DFT results

crystal, space group, case, method, remark, result
BaZn2As2O8, "P21/c, #14", La-for-Ba substitution, r²SCAN with HSE06 band edges, -, number of singly occupied orbitals in the +1 charge state 0.00; number of singly occupied orbitals in the 0 charge state 1; number of singly occupied orbitals in the -1 charge state 0.00
CdSnSbP, Cc, Sn on Cd's site, r²SCAN+rVV10 with HSE06 band edges, further charges may be stable, number of singly occupied orbitals in the +2 charge state 0.00; number of singly occupied orbitals in the +1 charge state 1
BeMgSe2, "I-42d, #122", Li-for-Be substitution, r²SCAN with HSE06 band edges, further charges may be stable, number of singly occupied orbitals in the 0 charge state 1; number of singly occupied orbitals in the -1 charge state 0.00
C14H11LiO4, "P-1, #2", "N-for-O substitution, site 2i at 0.47 0.93 0.12", r²SCAN+rVV10 with HSE06 band edges, -, number of singly occupied orbitals in the 0 charge state 1; number of singly occupied orbitals in the -1 charge state 0.00
BaV2TeO8, P21/c, "F on O's site, site 4e at 0.37 0.54 0.95", r²SCAN with HSE06 band edges, -, number of singly occupied orbitals in the +1 charge state 0.00; number of singly occupied orbitals in the 0 charge state 1
tetragonal zircon bismuth vanadium tetraoxide, -, missing O atom, r²SCAN with HSE06 band edges, further charges may be stable, number of singly occupied orbitals in the +2 charge state 0.00; number of singly occupied orbitals in the +1 charge state 1; number of singly occupied orbitals in the 0 charge state 0.00
CsSbH2Cl8, "P-1, #2", Ba-for-Cs substitution, r²SCAN+rVV10 with HSE06 band edges, further charges may be stable, number of singly occupied orbitals in the +1 charge state 0.00; number of singly occupied orbitals in the 0 charge state 1
HgIn4As4Se, R3m, "Mn on In's site, site 3a at 0 0 0.6", r²SCAN+rVV10 with HSE06 band edges, -, number of singly occupied orbitals in the 0 charge state 4; number of singly occupied orbitals in the -1 charge state 5
Y6SeO12, "R-3, #148", Ca-for-Y substitution, r²SCAN with HSE06 band edges, -, number of singly occupied orbitals in the +1 charge state 0.00; number of singly occupied orbitals in the 0 charge state 1; number of singly occupied orbitals in the -1 charge state 0.00
Zn4B6O13, I-43m, "F on O's site, site 24g at 0.14 0.14 0.42", r²SCAN with HSE06 band edges, -, number of singly occupied orbitals in the +1 charge state 0.00; number of singly occupied orbitals in the 0 charge state 1; number of singly occupied orbitals in the -1 charge state 0.00
t-elemental selenium, -, interstitial H atom, r²SCAN+rVV10 with HSE06 band edges, -, number of singly occupied orbitals in the +1 charge state 0.00; number of singly occupied orbitals in the 0 charge state 1; number of singly occupied orbitals in the -1 charge state 0.00
BaMo4O16P2, "I-42m, #121", Nb-for-Mo substitution, r²SCAN with HSE06 band edges, -, number of singly occupied orbitals in the +1 charge state 0.00; number of singly occupied orbitals in the 0 charge state 1; number of singly occupied orbitals in the -1 charge state 0.00
MgZnSe2, Pna21, Se on Zn's site, r²SCAN+rVV10 with HSE06 band edges, -, number of singly occupied orbitals in the +2 charge state 0.00; number of singly occupied orbitals in the +1 charge state 1; number of singly occupied orbitals in the 0 charge state 0.00; number of singly occupied orbitals in the -2 charge state 0.00
C14H13N5O5, "P-1, #2", "missing O atom, site 2i at 0.38 0.73 0.93", r²SCAN+rVV10 with HSE06 band edges, "Its formation energy is below zero at every Fermi level, so either the crystal takes up this defect in bulk, or a competing phase that would limit it isn't listed", number of singly occupied orbitals in the +1 charge state 1; number of singly occupied orbitals in the 0 charge state 0.00
rhombohedral tetraaluminium tricarbide, "R-3m, #166", "C on the Al site, site 6c at 0 0 0.13", r²SCAN with HSE06 band edges, -, number of singly occupied orbitals in the +1 charge state 0.00; number of singly occupied orbitals in the 0 charge state 1
perovskite calcium hafnium sulfide, -, Mn-for-Hf substitution, r²SCAN with HSE06 band edges, further charges may be stable, number of singly occupied orbitals in the 0 charge state 3; number of singly occupied orbitals in the -1 charge state 4; number of singly occupied orbitals in the -2 charge state 5
CuInGeSe4, I-4, Sb on Ge's site, r²SCAN+rVV10 with HSE06 band edges, -, number of singly occupied orbitals in the +1 charge state 0.00; number of singly occupied orbitals in the 0 charge state 1; number of singly occupied orbitals in the -1 charge state 0.00
Tb3WO9B, "P63, #173", missing W atom, r²SCAN with HSE06 band edges, further charges may be stable, number of singly occupied orbitals in the +4 charge state 0.00; number of singly occupied orbitals in the +3 charge state 1; number of singly occupied orbitals in the 0 charge state 2; number of singly occupied orbitals in the -1 charge state 1; number of singly occupied orbitals in the -2 charge state 0.00; number of singly occupied orbitals in the -4 charge state 0.00
orthorhombic yttrium tungstate, "Pbcn, #60", "Nb-for-W substitution, site 8d at 0.14 0.11 0.38", r²SCAN with HSE06 band edges, -, number of singly occupied orbitals in the +2 charge state 1; number of singly occupied orbitals in the +1 charge state 0.00; number of singly occupied orbitals in the -1 charge state 0.00
ErKO2, "R-3m, #166", F-for-O substitution, r²SCAN with HSE06 band edges, further charges may be stable, number of singly occupied orbitals in the +1 charge state 0.00; number of singly occupied orbitals in the 0 charge state 1
Hf3GeO8, P-43m, interstitial Hf, r²SCAN with HSE06 band edges, -, number of singly occupied orbitals in the +4 charge state 0.00; number of singly occupied orbitals in the +3 charge state 1; number of singly occupied orbitals in the +2 charge state 0.00; number of singly occupied orbitals in the 0 charge state 0.00; number of singly occupied orbitals in the -2 charge state 0.00; number of singly occupied orbitals in the -3 charge state 1
perovskite bismuth indate, "Pna21, #33", O self-interstitial, r²SCAN with HSE06 band edges, -, number of singly occupied orbitals in the +4 charge state 0.00; number of singly occupied orbitals in the +2 charge state 0.00; number of singly occupied orbitals in the +1 charge state 1; number of singly occupied orbitals in the 0 charge state 0.00; number of singly occupied orbitals in the -2 charge state 0.00
TiLiF5, "C2/c, #15", F self-interstitial, r²SCAN with HSE06 band edges, -, number of singly occupied orbitals in the +1 charge state 0.00; number of singly occupied orbitals in the 0 charge state 1; number of singly occupied orbitals in the -1 charge state 0.00
ordered AlSb0.25As0.75, "P-43m, #215", As on the Al site, r²SCAN+rVV10 with HSE06 band edges, -, number of singly occupied orbitals in the +2 charge state 0.00; number of singly occupied orbitals in the +1 charge state 1; number of singly occupied orbitals in the 0 charge state 0.00
stannic sulfide, "R-3m, #166", "N-for-S substitution, site 6c at 0 0 0.14", r²SCAN+rVV10 with HSE06 band edges, -, number of singly occupied orbitals in the +2 charge state 1; number of singly occupied orbitals in the +1 charge state 0.00; number of singly occupied orbitals in the 0 charge state 1; number of singly occupied orbitals in the -1 charge state 0.00
β-Cs2I4O11, -, O self-interstitial, r²SCAN with HSE06 band edges, -, number of singly occupied orbitals in the +2 charge state 2; number of singly occupied orbitals in the +1 charge state 1; number of singly occupied orbitals in the 0 charge state 0.00; number of singly occupied orbitals in the -2 charge state 0.00
ReO3-type scandium(III) fluoride, -, Sc self-interstitial, r²SCAN with HSE06 band edges, -, number of singly occupied orbitals in the +3 charge state 0.00; number of singly occupied orbitals in the +2 charge state 1; number of singly occupied orbitals in the 0 charge state 1
Ti2La2O5S2, "I4/mmm, #139", "missing O atom, site 8g at 0 0.5 0.09", r²SCAN with HSE06 band edges, "further charges may be stable; By its imaginary polar vibration the perfect crystal would distort at 0 K, and these numbers are for the undistorted form", number of singly occupied orbitals in the +2 charge state 0.00; number of singly occupied orbitals in the +1 charge state 1
indium orthoniobate, "C2/m, #12", Nb self-interstitial, r²SCAN with HSE06 band edges, -, number of singly occupied orbitals in the +5 charge state 0.00; number of singly occupied orbitals in the +4 charge state 1; number of singly occupied orbitals in the +3 charge state 2; number of singly occupied orbitals in the +2 charge state 1; number of singly occupied orbitals in the +1 charge state 0.00; number of singly occupied orbitals in the 0 charge state 1
gamma-magnesium orthogermanate, -, Al-for-Ge substitution, r²SCAN with HSE06 band edges, further charges may be stable, number of singly occupied orbitals in the 0 charge state 1; number of singly occupied orbitals in the -1 charge state 0.00
Ge4Se9, "Pca21, #29", "Br-for-Se substitution, site 4a at 0.15 0.34 0.48", r²SCAN+rVV10 with HSE06 band edges, -, number of singly occupied orbitals in the +1 charge state 0.00; number of singly occupied orbitals in the 0 charge state 1; number of singly occupied orbitals in the -1 charge state 0.00
cubic strontium titanium trioxide, "Pm-3m, #221", Ni-for-Ti substitution, r²SCAN with HSE06 band edges, "further charges may be stable; The perfect crystal gains by a distortion that a defect or a carrier set off in another calculation, so it is probably unstable at 0 K, and these numbers are for the undistorted form", number of singly occupied orbitals in the 0 charge state 0.00; number of singly occupied orbitals in the -1 charge state 1; number of singly occupied orbitals in the -2 charge state 2